When damiaoite (In2Pt) (compare: mixture) is calculated with RPBE against the same mixture relaxed again, the E_RPBE(compound) − E_RPBE(competing-phase mixture) is -40 meV atom⁻¹.